Computed values

compound & space group & functional & remark & total spin moment [μB per formula unit] \\
\hline
monoclinic Sn4Se3S & Pm & r2SCAN+rVV10 & - & 0.00 \\
triclinic Li4V3(CO3)6 & P-1 & r2SCAN+U & - & 7.00 \\
tetragonal MnNi2Ga & P4/mmm & PBEsol & - & 4.24 \\
orthorhombic Ba3TiTc2O9 & Amm2 & r2SCAN & - & 0.00 \\
cubic CoCuNiSn & F-43m & LDA & - & 0.29 \\
Co3NiSiGe & Pmn21 & SOGGA & another spin order may be lower & 1.58 \\
orthorhombic PtZnPb & Pnma & r2SCAN & - & 0.00 \\
rhombohedral NaSbTe2 & R-3m & r2SCANh & - & 0.00 \\
rhombohedral Ti4CoBe3 & R-3m & r2SCAN & - & 0.00 \\
monoclinic Mn2Pu5S12 & C2/m & r2SCAN & - & 30.00 \\
hexagonal Zr6RuTe2 & P-62m & r2SCAN+rVV10 & - & 0.00 \\
CsCoRe2O8 & C2/m & r2SCAN+U & - & 2.00 \\